## tetragonal Sr2CaGaN3 (#123)
r²SCAN results
cell volume: 128.9 Å³
number of formula units Z: 1

## tetragonal TiAu (#123)
r²SCAN results
cell volume (2 atoms): 33.25 Å³

## trigonal NaCa2C6S2 (#156)
r²SCAN results
cell volume: 169.6 Å³
number of formula units Z: 1

## CaGa2I6 (R3)
r2SCAN+rVV10 results
cell volume (hexagonal axes, Z = 3): 1072 Å³
volume per atom: 39.71 Å³

## Ba2GaVO6 (Pmm2)
GGA-PBE results
cell volume (10 atoms): 131.3 Å³
volume per atom: 13.13 Å³

## orthorhombic CaNi2Pd2Ga6 (#38)
HISS results
cell volume (Z = 2): 345.1 Å³

## orthorhombic Ba2IrPtIn4 (#38)
r²SCAN results
cell volume: 426.5 Å³
number of formula units Z: 2
volume per atom: 26.65 Å³

## ordered Hf0.5Zr0.5O2 (#11)
GGA-PBEsol results
cell volume (12 atoms): 249.0 Å³

## orthorhombic Sc2Ti2MoAl3 (#22)
HSE results
cell volume (32 atoms): 552.5 Å³
volume per atom: 17.27 Å³

## orthorhombic C4H12Pb (#62)
r2SCAN+rVV10 results
cell volume (68 atoms): 671.9 Å³

## Ba3HfNb2O9 (P4/mmm)
GGA-PBEsol results
cell volume: 206.2 Å³
number of formula units Z: 1

## Ni3Sn (Fm-3m)
GGA-PBEsol results
cell volume (16 atoms): 200.0 Å³

## rhombohedral BaPtAgIn (#160)
r²SCAN results
cell volume (hexagonal axes): 325.2 Å³
number of atoms in the cell: 12

## trigonal RbScHf2O6 (#156)
r2SCAN+rVV10 results
cell volume: 126.9 Å³
number of formula units Z: 1

## tetragonal Hf2ZrInC (#123)
PET-OMat-S (machine-learned potential) results
cell volume (Z = 1): 93.42 Å³

## scheelite-type YVO4
r2SCANh results
cell volume (24 atoms): 281.9 Å³

## LaCu4Ga (Cmmm)
r²SCAN results
cell volume: 193.3 Å³
number of formula units Z: 2

## orthorhombic Y2Co2Al (#65)
r²SCAN results
cell volume (Z = 2): 199.0 Å³

## hexagonal VTiGe (#189)
r²SCAN results
cell volume: 136.1 Å³
number of formula units Z: 3

## rhombohedral PbCd3S4 (#160)
GGA-PBE results
cell volume (hexagonal axes, 24 atoms): 680.0 Å³

## hexagonal Ni3InSn2 (#191)
HSE results
cell volume: 101.7 Å³
number of formula units Z: 1

## vaterite CaCO3 (Ama2 model)
GGA-PBEsol results
cell volume (Z = 4): 244.6 Å³
volume per atom: 12.23 Å³

## orthorhombic Mo2C8O2NCl2F2 (#38)
r2SCAN+rVV10 results
cell volume: 882.6 Å³
number of atoms in the cell: 68
volume per atom: 12.98 Å³

## beta-Li3BN2
r²SCAN results
cell volume: 222.5 Å³
number of atoms in the cell: 24
volume per atom: 9.270 Å³

## rhombohedral SnSi9 (#160)
GFN1-xTB (tight binding) results
cell volume (hexagonal axes): 684.4 Å³
number of formula units Z: 3
volume per atom: 22.81 Å³

## W3PN2 (R32)
r²SCAN results
cell volume (hexagonal axes): 214.7 Å³
number of formula units Z: 3

## PrAcO2Te (P4/nmm)
r²SCAN results
cell volume: 233.1 Å³
number of atoms in the cell: 10

## LuNi2Ga2 (I4/mmm)
GGA-PBEsol results
cell volume: 153.3 Å³
number of formula units Z: 2

## monoclinic LaNi3Zn9 (#12)
r²SCAN results
cell volume (26 atoms): 379.9 Å³

## orthorhombic Pt2Pd2Al3Zn (#42)
SevenNet-0 (machine-learned potential) results
remark: doubtful
cell volume (32 atoms): 473.0 Å³

## monoclinic VMn3B4 (#6)
r²SCAN results
cell volume: 68.88 Å³
number of atoms in the cell: 8
volume per atom: 8.610 Å³

## SrTiN2 (P4/nmm)
HSE results
cell volume: 115.0 Å³
number of atoms in the cell: 8